Task: estimate the revPBE+D3 result for berthierite (FeSb2S4) (remark: D3 may have made this false).
Answer: spin moment of iron 2.91 μ_B